DFT results

| compound | space group | functional | remark | result |
|---|---|---|---|---|
| bismuth indium scandium telluride (BiIn2ScTe6) | Cm, No. 8 | r2SCAN+D3(BJ) | - | unit cell volume (Z = 2) 648.1 Å³; volume per atom 32.41 Å³ |
| lanthanum scandium oxide (LaScO3) | P-6m2, No. 187 | PBE0 | - | unit-cell volume (5 atoms) 92.65 Å³; volume per atom 18.53 Å³ |
| nickel iron fluoride (NiFeF4) | Pnc2, No. 30 | r2SCAN+U | - | cell volume V (Z = 2) 138.8 Å³ |
| Ag2In4BiSbTe4 | C222 | r2SCAN | - | cell volume 841.3 Å³; number of atoms in the cell 24 |
| LiClO4·3H2O | P6_3mc, No. 186 | r2SCAN+rVV10 | - | unit cell volume 260.4 Å³; number of atoms in the cell 30 |
| B3P2Sb | P3m1, No. 156 | PET-OMat-S (machine-learned potential) | - | volume of the conventional unit cell 83.37 Å³; number of formula units Z 1 |
| bismuth indium oxide (Bi2In4O9) | Pbam, No. 55 | r2SCAN | - | unit cell volume (Z = 2) 465.0 Å³ |
| calcium nickel silicide (CaNi2Si) | Pmmn, No. 59 | PBEsol | - | volume of the unit cell 132.2 Å³; number of atoms in the cell 8 |
| VOsPt2 intermetallic | P4/mmm, No. 123 | PET-OMat-S (machine-learned potential) | - | unit cell volume (4 atoms) 58.24 Å³ |
| B2 MnPd | Pm-3m, No. 221 | r2SCAN | not the ground state | conventional cell volume 30.14 Å³; number of atoms in the cell 2 |
| strontium zirconium titanium oxide (Sr2ZrTiO6) | P4/mmm, No. 123 | r2SCAN | - | volume of the unit cell 132.0 Å³; number of atoms in the cell 10; volume per atom 13.20 Å³ |
| Hf2CI2 | P-3m1, No. 164 | r2SCAN+D4 | - | unit cell volume 113.0 Å³; number of formula units Z 1; volume per atom 22.59 Å³ |
| MgAgZn2 intermetallic | P4/mmm, No. 123 | LDA+SOC | - | unit-cell volume 61.02 Å³; number of atoms in the cell 4 |
| V5CoSi2 | P-4m2 | HSE06 | - | cell volume V 96.77 Å³; number of formula units Z 1; volume per atom 12.10 Å³ |
| β-titanium | - | r2SCAN | - | conventional cell volume (2 atoms) 34.43 Å³ |
| SrZnAsH | P3m1 | r2SCAN+SOC | - | cell volume V (4 atoms) 74.21 Å³ |